Computed values

r2SCAN meta-GGA run on TiMn2P12 (C2/c) finished: mean Bader basin volume (Ti) = 10.0 Å³, mean Bader basin volume (Mn) = 9.7 Å³, mean Bader basin volume (P) = 16.2 Å³
r2SCAN+rVV10 run on (SeBr3)(IBr2) (P-1) finished: mean Bader basin volume (Se) = 21.3 Å³, mean Bader basin volume (I) = 42.6 Å³, mean Bader basin volume (Br) = 35.5 Å³
r2SCAN meta-GGA run on Al3Sn(BO3)4 (R32) finished: mean Bader basin volume (Al) = 3.2 Å³, mean Bader basin volume (Sn) = 13.9 Å³, mean Bader basin volume (B) = 1.4 Å³, mean Bader basin volume (O) = 12.5 Å³
r2SCAN+rVV10 run on KLiSnBr6 (P-31c) finished: mean Bader basin volume (K) = 21.9 Å³, mean Bader basin volume (Li) = 3.8 Å³, mean Bader basin volume (Sn) = 14.6 Å³, mean Bader basin volume (Br) = 40.3 Å³
r2SCAN+rVV10 run on CsRbWSe4 (P21/m) finished: mean Bader basin volume (Cs) = 38.4 Å³, mean Bader basin volume (Rb) = 27.8 Å³, mean Bader basin volume (W) = 17.2 Å³, mean Bader basin volume (Se) = 39.8 Å³
r2SCAN meta-GGA run on ScTi2Cu4 (I4/mmm) finished: mean Bader basin volume (Sc) = 10.6 Å³, mean Bader basin volume (Cu) = 16.0 Å³
r2SCAN meta-GGA run on Sr2ScPt4Ge3 (P-4m2) finished: mean Bader basin volume (Sr) = 17.8 Å³, mean Bader basin volume (Sc) = 11.4 Å³, mean Bader basin volume (Pt) = 25.6 Å³, mean Bader basin volume (Ge) = 17.6 Å³
r2SCAN meta-GGA run on LuAg6O8Cl (Fm-3m) finished: mean Bader basin volume (Ag) = 16.9 Å³, mean Bader basin volume (Lu) = 11.7 Å³, mean Bader basin volume (Cl) = 32.1 Å³, mean Bader basin volume (O) = 11.8 Å³
r2SCAN meta-GGA run on TiTa2Ir9 (P4/mmm) finished: mean Bader basin volume (Ti) = 8.4 Å³, mean Bader basin volume (Ta) = 11.0 Å³, mean Bader basin volume (Ir) = 16.1 Å³
r2SCAN meta-GGA run on Cs3GdSb2O6 (P-3m1) finished: mean Bader basin volume (Cs) = 34.1 Å³, mean Bader basin volume (Gd) = 14.9 Å³, mean Bader basin volume (Sb) = 28.1 Å³, mean Bader basin volume (O) = 16.3 Å³
r2SCAN+rVV10 run on C8H6Cl2LiN2O5 (P-1) finished: mean Bader basin volume (Li) = 3.1 Å³, mean Bader basin volume (C) = 8.1 Å³, mean Bader basin volume (O) = 18.9 Å³, mean Bader basin volume (N) = 20.8 Å³, mean Bader basin volume (H) = 2.0 Å³, mean Bader basin volume (Cl) = 28.0 Å³
r2SCAN meta-GGA run on RbAu(SeO4)2 (C2/m) finished: mean Bader basin volume (Rb) = 26.6 Å³, mean Bader basin volume (Au) = 17.9 Å³, mean Bader basin volume (Se) = 8.2 Å³, mean Bader basin volume (O) = 15.9 Å³
r2SCAN meta-GGA run on SrMnGa3 (I-4m2) finished: mean Bader basin volume (Sr) = 19.0 Å³, mean Bader basin volume (Mn) = 16.9 Å³, mean Bader basin volume (Ga) = 22.5 Å³
r2SCAN meta-GGA run on Hf2Ti4TaNb2 (P-1) finished: mean Bader basin volume (Hf) = 18.8 Å³, mean Bader basin volume (Ti) = 13.8 Å³, mean Bader basin volume (Ta) = 26.2 Å³, mean Bader basin volume (Nb) = 25.0 Å³
r2SCAN meta-GGA run on Rb3Cu8Se6 (C2/m) finished: mean Bader basin volume (Rb) = 27.2 Å³, mean Bader basin volume (Cu) = 13.4 Å³, mean Bader basin volume (Se) = 28.7 Å³
r2SCAN meta-GGA run on YPt2Ge (Pnma) finished: mean Bader basin volume (Y) = 14.2 Å³, mean Bader basin volume (Pt) = 22.2 Å³, mean Bader basin volume (Ge) = 14.3 Å³